Computed values

- SnZn$_{4}$O$_{5}$ (space group Imm2): DFT (PBE) unit cell volume (Z = 2) 270.4 Å³